Within r2SCAN+rVV10, PaS6ScSr2 (P2_1/c) is found to have a V<sub>zz</sub> at the Sr nucleus of -3.19 ×10²¹ V/m², a quadrupole asymmetry parameter for strontium of 0.26, an absolute value of eQV_zz/h at the strontium nucleus of 23.6 MHz, a highest-frequency Sr NQR line of 3.91 MHz, a V<sub>zz</sub> at the Sc nucleus of 0.88 ×10²¹ V/m² and a quadrupole asymmetry parameter for scandium of 0.22.
Within r²SCAN, LaAg4Zn (F-43m) is found to have a V<sub>zz</sub> at the La nucleus of 0.00 ×10²¹ V/m², a V<sub>zz</sub> at the Ag nucleus of -9.56 ×10²¹ V/m², a quadrupole asymmetry parameter for silver of 0.00 and a V<sub>zz</sub> at the Zn nucleus of 0.00 ×10²¹ V/m².